Simulation summary

In the lab, unstrained GaTe (layered, C2/m) shows a band gap of 1.8 eV (0 K).
Q: What does HSE06+D3(BJ) give for gallium monotelluride (GaTe) in R-3m (-1.5% [11-20] uniaxial strain)?
A: The calculated band gap is 0.50 eV.

Q: What does r2SCAN give for a (110) slab of SrLaAlTiO6 in F-43m?
A: The E_surf is 1.47 J m-2.

Task: estimate the r2SCAN result for Ir3Ge4 in Pnma.
Answer: partial DOS of Ir 5d states at E_F per eV and Ir atom 0.14, partial DOS of Ge 4s states at E_F per eV and Ge atom 0.024 and partial DOS of Ge 4p states at E_F per eV and Ge atom 0.076

Q: What does r2SCAN+U give for Mn6TiO12 in P-1?
A: The electron effective mass m_n* (density of states) is 1.3 m_e, the N_c at room temperature is 3.9e+19 cm⁻³, the gap to the next-higher conduction band in the same spin channel is 0.38 eV, the separation between the spin-up and spin-down conduction band minima is 1.69 eV, the hole mass is 3.6 m_e and the density of states effective mass of holes is 4.2 m_e.

Task: estimate the HSE06 result for M'-holmium orthotantalate (remark: 4f levels left out).
Answer: calculated direct gap E_g^dir 6.13 eV, calculated band gap with SOC 5.64 eV and calculated spin-orbit-corrected direct band-gap energy 6.05 eV

Task: estimate the r2SCAN+rVV10 result for Cu6HfTaTe7I in R3m.
Answer: E_f -0.35 eV/atom

Task: estimate the r2SCAN result for Y5Fe2S2 in Cmcm.
Answer: mean net atomic charge of Y from Bader analysis 1.32 e, mean net atomic charge of Fe from Bader analysis -1.65 e and mean net atomic charge of S from Bader analysis -1.66 e

Q: What does r2SCAN + SOC give for K3ReTeO8 in R3m?
A: The spin splitting ΔE_VB is 0.00 meV and the conduction band spin-splitting energy is 35 meV.

Task: estimate the r2SCAN result for Ca2LaTaO6 in Pc (T = 300 K).
Answer: frequency below which phonons contribute 50% of κ_L 48 cm-1 and frequency below which phonons contribute 90% of κ_L 241 cm-1

Q: What does DD-r2SCANH give for strontium orthogermanate (Sr2GeO4) in P2_1/m?
A: The calculated lowest direct band-gap energy E_dir is 7.174 eV.

Q: What does r2SCAN+rVV10 with HSE06 band edges give for Al on Sb's site in Cs3Al2Sb3 in P21/m (site 2e at 0.32 0.25 0.46, in the growth that favours it most)?
A: The formation energy (charge +2, Fermi level at VBM) is 0.61 eV, the formation energy (charge +1, Fermi level at VBM) is 0.85 eV, the formation energy (charge 0, Fermi level at VBM) is 1.31 eV, the formation energy (charge -1, Fermi level at VBM) is 2.25 eV and the formation energy (charge -2, Fermi level at VBM) is 3.52 eV.

Q: What does r2SCAN+rVV10 give for K2U2PuTe6 in C2/m?
A: The calculated band gap is 0.00 eV.

Q: What does r2SCAN + SOC give for positive charge carriers (holes) in SrSnTe2 in P4/mmm (remark: The undoped crystal's own electrons and holes change the coefficient by 10 μV/K or more up to 10¹⁸ per cm³ at 600 K and up to 10¹⁹ at 900 K, and the second set's often at heavier doping and lower temperature too. Those values hang on the gap, and on giving electrons and holes the same relaxation time. r2SCAN usually makes a gap too narrow. HSE06 gives these bands a gap of 0.50 eV)?
A: The 300 K Seebeck coefficient when doped to 1e+18 carriers per cubic centimeter is 225 μV K⁻¹, the 300 K Seebeck coefficient when doped to 1e+19 carriers per cubic centimeter is 96 μV K⁻¹ and the 300 K Seebeck coefficient when doped to 1e+20 carriers per cubic centimeter is 81 μV K⁻¹.

Q: What does r2SCAN+rVV10 give for the (100) surface of ZrCoSi in Pnma (6.4 Å film)?
A: The density of states N(E) averaged over approximately E_F ± 0.2 eV is 0.679 states/eV per atom.

Task: estimate the r2SCAN+rVV10 result for K2SmHoTe4 in P2/m (remark: 4f levels left out).
Answer: hull distance 2 meV/atom, density ρ 5.32 g/cm^3 and ΔH_f (incl. SOC) -1.644 eV/atom

Task: estimate the r2SCAN result for Ir4SnSi3 in Pm.
Answer: absorption cross section per unit volume of a small sphere in water from 400 to 700 nm 10 μm²/μm³ and absorption cross section per unit volume of a small sphere in water from 700 to 1350 nm 7.4 μm²/μm³